Simulation summary

At the DFT-r2SCAN level, orthorhombic silicon(IV) oxide (#70) shows a magnetic moment of 0.00 μB per formula unit.